C10H10Cl2N2Si (space group P-1) was studied in r2SCAN+rVV10, where its effective electron mass at 3° to the ab-plane normal equals 1.8 m0, its electron effective mass me* at 2° to [110] equals 5.2 m0 and its electron effective mass me* at 4° to [1−10] equals 13 m0.

Within hybrid DFT (HSE06), orthorhombic ZnNa2H4 (space group No. 62) is found to have a calculated Eg of 4.65 eV.

Within MN15, monoclinic SbAs3Se6 (space group No. 11) (ε_[100] = -1.6%, uniaxial) is found to have a calculated lowest direct bandgap of 2.450 eV.

cubic Al16Pd7Ti6 (space group No. 225) was studied in DFT (r2SCAN), where its vibrational free energy F_vib at T = 50 K equals 43 meV/atom, its vibrational free energy F_vib at T = 100 K equals 40 meV/atom, its vibrational free energy F_vib at T = 200 K equals 27 meV/atom, its vibrational free energy F_vib at T = 298 K equals 4 meV/atom, its vibrational free energy F_vib at T = 600 K equals -108 meV/atom and its vibrational free energy F_vib at T = 1000 K equals -314 meV/atom.

tetragonal Ag2EuSi2 (space group No. 139) was studied in PET-OMat-S (machine-learned potential), where its formation energy from the elements equals -0.37 eV per atom.

Within SCAN, orthorhombic Cr2SiO4 (space group No. 70) is found to have a spin contribution to the Cr magnetic moment of 2.84 μ_B.

Within HSE06 with r2SCAN's spin-orbit shift, Mo0.25W0.75Se2 on SnSb2Te4 is found to have a calculated bandgap of the bottom layer of 0.585 eV and a calculated bandgap of the top layer of 1.74 eV.

Within DFT (r2SCAN), orthorhombic CoZr2 (space group No. 71) is found to have an interband ε2 averaged over 800–2500 nm of 40.

Within DFT (r2SCAN), a hexagonal Tl3AsO4(11-20) slab (space group No. 173) (Tl-terminated, with TlO beneath) is found to have a calculated band gap energy at the crystal face of 2.88 eV.

orthorhombic SnTe2Se (space group No. 63) was studied in r2SCAN+rVV10, where its interband contribution to ε2 at 0.5 eV equals 85, its interband contribution to ε2 at 0.75 eV equals 50, its interband contribution to ε2 at 1 eV equals 23, its interband contribution to ε2 at 1.25 eV equals 21, its interband contribution to ε2 at 1.5 eV equals 20 and its interband contribution to ε2 at 2 eV equals 19.

orthorhombic FeCr3W2 (space group No. 38) was studied in DFT (r2SCAN), where its total magnetic moment per atom equals 0.45 μB/atom.

Within hybrid DFT (HSE06), Ta2Co (space group I4/mcm) (-1% biaxial strain in the (110) plane) is found to have a calculated Eg of 0.00 eV. In the lab, unstrained Ta2Co (C16, I4/mcm) shows a band gap of 0 eV (a metal, no gap).

Within r2SCAN with HSE06 band edges, a La_Ca center in lakargiite (ZrCaO3) (in the growth environment that most promotes this defect) (remark: further charges may be stable) is found to have a defect formation energy E^f for a mid-gap Fermi level of -1.78 eV.

Within DFT-PBEsol, trigonal V2NbTiN4 (space group No. 156) is found to have a resistivity ρ at 300 K of 31.7 μΩ·cm.

Within hybrid DFT (HSE06), conduction electrons in cubic Rh3HoC (space group No. 221) is found to have a thermopower at 600 K for a doping level of 1e+18 cm⁻³ of 4 μV K⁻¹, a thermopower at 600 K for a doping level of 1e+19 cm⁻³ of 4 μV K⁻¹, a thermopower at 600 K for a doping level of 1e+20 cm⁻³ of -1 μV K⁻¹ and a thermopower at 600 K for a doping level of 1e+21 cm⁻³ of -20 μV K⁻¹.

Within hybrid DFT (HSE06), W2Co3Cu (space group R-3m) is found to have a transverse wave speed cT in a polycrystalline solid of 2.831 km s⁻¹ and a θD from the mean sound velocity of 404.0 K.

Within HSE06+SOC, rhombohedral ordered CdTe0.5S0.5 (space group No. 160) is found to have an intrinsic carrier density at 300 K of 3.7e+13 cm^-3, an intrinsic carrier density at 600 K of 3.7e+16 cm^-3 and an intrinsic carrier density at 900 K of 5e+17 cm^-3.

Ni2AlP (space group P21/c) was studied in DFT (r2SCAN), where its compression modulus equals 163 GPa.

Within r2SCAN+rVV10, CsRbSiSe3 (space group C2/m) is found to have a hole eff. mass (b direction) of 1.6 m0, a mh* (⊥ ab plane) of 2.0 m0 and a mh* along a of 3.1 m0.

orthorhombic Lu2S3 (space group No. 62) (lattice parameters set to Sb2S3 values) was studied in rVV10, where its lowest optical-branch frequency at the BZ center (negative for an imaginary mode) equals -37.86 cm⁻¹.

Within r2SCAN with HSE06's shift, germanium-arsenic-tellurium-selenium glass (22 at.% Ge, 20 at.% As, 29 at.% Te and 29 at.% Se) (remark: a learned potential made the glass) is found to have a refractive index n at λ = 1550 nm of 3.341.

orthorhombic InAu4Y (space group No. 65) was studied in hybrid DFT (HSE06), where its calculated Eg equals 0.00 eV.

Conduction electrons in trigonal SrGe4O9 (space group No. 150) was studied in HSE06+SOC, where its maximum power factor per unit relaxation time (PF/τ) at 300 K equals 2.6 ×10¹⁰ W/(m K² s), its maximum power factor per unit relaxation time (PF/τ) at 600 K equals 7.0 ×10¹⁰ W/(m K² s) and its maximum power factor per unit relaxation time (PF/τ) at 900 K equals 13 ×10¹⁰ W/(m K² s).

Interstitial O in TlAlSiO4 (space group Pnma) (in the growth that favours it most) was studied in r2SCAN with HSE06 band edges, where its defect formation energy E^f for a mid-gap Fermi level equals 2.87 eV.

triclinic VAg2RbBr6 (space group No. 1) was studied in r2SCAN+U+rVV10, where its conduction-band effective mass equals 4.70 m0.

Within r2SCAN+D4, Bi4Se3S3 (space group Pmc21) is found to have an interlayer slip barrier per unit area of 4.96 meV/Å^2 and a sliding energy barrier (higher value if there are two interlayer gaps) of 4.96 meV/Å^2.

YHf2N2 (space group Immm) was studied in the Boltzmann equation for a metal (on r2SCAN's electron-phonon coupling, with PBEsol's spin-orbit correction), where its electronic mean free path ℓ at T = 300 K from r²SCAN, with any spin–orbit coupling correction included equals 5.3 nm, its intrinsic (phonon-limited) resistivity ρe-ph at T = 300 K (r²SCAN plus SOC correction, if any) equals 34.08 μΩ·cm, its ρ(300 K) for 8 nm × 8 nm wire (r2SCAN, SOC-corrected where applicable) equals 36.1 μΩ·cm, its electron Drude lifetime τD at T = 300 K from r2SCAN, with spin–orbit correction if any equals 8.6 fs, its resistivity anisotropy ρ_max/ρ_min equals 1.91 and its electrical resistivity due to phonon scattering at 300 K along the least resistive direction equals 24.91 μΩ·cm.

HfIrGa5 (space group P4/mmm) was studied in DFT (r2SCAN), where its atomic volume equals 16.9 A^3/atom.

VW2MnB4 (space group Imm2) was studied in DFT (r2SCAN), where its rigidity modulus equals 217 GPa and its Young's modulus equals 525 GPa.

Within DFT (r2SCAN), a monoclinic CoMo(11-1) slab (space group No. 11) is found to have an E_vac − EF of 4.47 eV.

Within hybrid DFT (HSE06), AsS2 (space group C2/m) is found to have a calculated smallest direct band-gap energy Eg,dir of 1.97 eV.

tetragonal CdCoY2C (space group No. 123) was studied in DFT (r2SCAN), where its density of states at the Fermi level equals 0.47 per eV per atom.